DFT results

Calculations on Na4LiBr5 [R-3m] with r2SCAN+rVV10 yield a hull distance of 7 meV atom⁻¹, an atomization energy per atom of 3.14 eV per atom and a D<sub>calc</sub> of 3.37 g/cc.

Calculations on Y<sub>2</sub>NiPt [P2<sub>1</sub>/m] with r2SCAN meta-GGA yield a colour parameter L* of 78, a CIE a* of -2, a CIELAB b* of 5 and a CIELAB chroma C* of 5.

Calculations on La<sub>3</sub>CTe<sub>2</sub> [C2/c] with r2SCAN+rVV10 yield a λ<sub>dip</sub> (reflectance) of 510 nm and a reflectivity at the bottom of the spectral dip of 29 %.

Calculations on RuPb [Pm-3m] with r2SCAN meta-GGA yield an average band velocity magnitude at E<sub>F</sub> of 5.801 10⁵ m/s.

With r2SCAN+rVV10, we obtain for Mg<sub>3</sub>Al<sub>2</sub>Se<sub>6</sub> [R3] a modulus of rigidity of 17 GPa and an E-modulus of 45 GPa.

With SevenNet-0 (machine-learned potential), we obtain for SrLaPS [R3m] an elastic constant C<sub>44</sub> of 30.67 GPa, a ν<sub>VRH</sub> of 0.293, a polycrystalline P-wave velocity of 4.660 km s⁻¹, a polycrystalline transverse sound velocity of 2.521 km s⁻¹ and a Θ<sub>D</sub> (elastic) of 275.1 K.

Calculations on Mg<sub>2</sub>InTaN<sub>4</sub> [I-42m] with r2SCAN meta-GGA yield a hull distance of 66 meV atom⁻¹, an atomization energy per atom of 5.07 eV per atom, a D<sub>calc</sub> of 6.06 g/cc and a formation energy with SOC of -0.950 eV per atom.

With r2SCAN meta-GGA, we obtain for CsWO<sub>3</sub>F [P-1] a calculated min. direct gap of 4.64 eV.

With GW (G₀W₀@PBEsol), we obtain for β-lithium phosphate a calculated minimum direct band gap of 9.061 eV. Experimentally, Li3PO4 (γ, Pnma) has a band gap of 8.0 eV (single crystal).

With r2SCAN meta-GGA, we obtain for intermetallic ErNi₃Al₉ [R32] (remark: 4f moments left out) a net magnetization of 0.00 μB/atom.

Calculations on Pd<sub>2</sub>CdAl [Fm-3m] with r2SCAN meta-GGA yield a weighted surface energy of the Wulff shape of 1.169 J/m², a degree of flatness of the equilibrium particle shape of 1, a degree of elongation of the equilibrium particle shape of 1, a Wulff crystal sphericity of 0.92 and a formation energy of a 5 nm nanoparticle of -0.468 eV per atom.

Calculations on the point defect Y<sub>Sr</sub> in beta-strontium imide (defect formation energy minimized over growth conditions) with r2SCAN with HSE06 band edges (remark: further charges may be stable) yield a ΔH<sub>f</sub> (E<sub>F</sub> = E<sub>VBM</sub> + E<sub>g</sub>/2) of 0.68 eV.

With r2SCAN+rVV10, we obtain for K<sub>2</sub>PrErSe<sub>4</sub> [P2/m] a shortest Er–Se distance of 2.86 Å, a shortest Pr–Se distance of 2.97 Å and a shortest K–Se distance of 3.24 Å.

Calculations on La2Pd2Ag3 [C2/m] with r2SCAN meta-GGA yield a volume per atom of 22.1 Å^3/atom.

With r2SCAN meta-GGA, we obtain for ScHf<sub>3</sub>Co<sub>2</sub> [Pmc2<sub>1</sub>] a mean Bader atomic volume of scandium of 11.8 Å³, a mean Bader atomic volume of hafnium of 16.6 Å³ and a mean Bader atomic volume of cobalt of 23.1 Å³.

Calculations on TiTaGe2As2 [P4mm] with r2SCAN meta-GGA yield a V<sub>zz</sub>(Ti) of -1.89 ×10²¹ V/m², a η of the EFG at Ti of 0.00, a magnitude of the Ti quadrupole coupling constant of 11.3 MHz, a max. NQR freq. (Ti) of 2.42 MHz, a V<sub>zz</sub>(Ta) of -13.7 ×10²¹ V/m² and a η of the EFG at Ta of 0.00.

With r2SCAN shifted to the HSE06 gap, we obtain for Cs<sub>2</sub>Pd(CO<sub>3</sub>)<sub>2</sub> [C2/m] a direct absorption edge (α = 1 μm⁻¹) of 3.76 eV, a calculated offset of the absorption onset above the band gap of 1.01 eV, a direct absorption edge (α = 10 μm⁻¹) of 5.05 eV, a direct absorption coefficient at 589 nm of 0.00 per μm and an ideal PCE at 0.5 μm absorber thickness (direct transitions only) of 1.4 %.

With r2SCAN+rVV10, we obtain for SrLaAgTeSe<sub>2</sub> [Cmcm] a ΔE(VB1–VB2) of 0.04 eV.

Calculations on the point defect Vac<sub>Sb</sub> in CdSnSbP [Cc] (defect formation energy minimized over growth conditions) with r2SCAN+rVV10 with HSE06 band edges (remark: further charges may be stable) yield a ΔH<sub>f</sub> (E<sub>F</sub> = E<sub>VBM</sub> + E<sub>g</sub>/2) of 1.54 eV.

Calculations on orthorhombic perovskite potassium manganese fluoride [Pnma] with r2SCAN+U yield a ΔH<sub>f</sub> of -3.04 eV per atom.

Calculations on AmTa<sub>4</sub>O<sub>11</sub> [P6<sub>3</sub>22] with r2SCAN meta-GGA yield a N(E<sub>F</sub>) with SOC of 0.40 per eV per atom.

With r2SCAN+rVV10, we obtain for LiCa2ScTe4 [P2/m] a hull distance of 59 meV atom⁻¹, an atomization energy per atom of 4.14 eV per atom, a D<sub>calc</sub> of 4.66 g/cc and a formation energy with SOC of -1.593 eV per atom.

With r2SCAN shifted to the HSE06 gap, we obtain for CdIr<sub>2</sub>O<sub>6</sub> [P-31m] a n(E ⊥ c) at 589 nm of 2.68 and a refractive index along the c axis at 589 nm of 2.32.

With r2SCAN meta-GGA, we obtain for BaZn<sub>2</sub>(AsO<sub>4</sub>)<sub>2</sub> [R-3] a root mean square atomic displacement (O, ∥ c, 298 K) of 0.109 Å and a 298 K rms displacement ⟨u_⊥c²⟩^(1/2) of oxygen atoms of 0.091 Å.

Calculations on La6WO12 [R-3] with AMSET without the carriers' screening of phonons (r2SCAN's bands fitted to HSE06's, with spin-orbit coupling) yield a Fröhlich scattering fraction for electrons in the impurity-free crystal at 900 K of 71 %, an n-type power factor anisotropy at 900 K (AMSET, best-axis peak over worst-axis value at the same doping) of 1.5, a maximum n-type power factor along the best axis at 900 K (AMSET) of 0.3 μW/(cm K²), an electrical conductivity at an electron concentration of 10¹⁹ cm⁻³ and 900 K (AMSET) of 0.00 S/cm and an electron mobility at n = 10¹⁹ cm⁻³ and 900 K (AMSET) of 0.0 cm2/V·s.

Calculations on TiSbS<sub>3</sub> [Pnma] with r2SCAN+U+rVV10 (remark: without LO-TO splitting) yield a highest Γ-point phonon frequency of 383 cm^-1.

Calculations on Sr<sub>2</sub>AlV<sub>11</sub>O<sub>22</sub> [Amm2] with r2SCAN+U yield a shortest Al–O distance of 1.75 Å, a shortest V–O distance of 1.83 Å and a shortest Sr–O distance of 2.74 Å.

With r2SCAN with HSE06 band edges, we obtain for the point defect Vac<sub>N</sub> in Be<sub>2</sub>PN<sub>3</sub> [Cmc2<sub>1</sub>] (8b site (0.16, 0.17, 0.38), under growth conditions most favorable to the defect) (remark: further charges may be stable) a defect formation energy of the -3 charge state for E<sub>F</sub> at the valence band edge of 18.44 eV.

Calculations on MgGaAlS<sub>3</sub>Se [Cc] with r2SCAN0 yield a calculated electronic band gap of 3.37 eV.

Calculations on Ta<sub>2</sub>CS<sub>2</sub> (tantalum carbosulfide) [R-3m] with r2SCAN+rVV10 yield an area-normalized exfoliation energy of 25.0 meV/Å², an exfoliation energy of 47 meV atom⁻¹, an E<sub>exf</sub> (lower-energy stacking) of 25.2 meV/Å², a monolayer density of states at the Fermi level of 0.26 per eV per atom and a monolayer work function of 5.58 eV.

With r2SCAN+U, we obtain for Y<sub>7</sub>Ni<sub>4</sub>SbF<sub>32</sub> [Cm] a ΔH<sub>f</sub> of -3.67 eV per atom.

Calculations on YNi<sub>2</sub>Si<sub>2</sub> [I4/mmm] with r2SCAN meta-GGA yield a bulk elastic modulus of 146 GPa.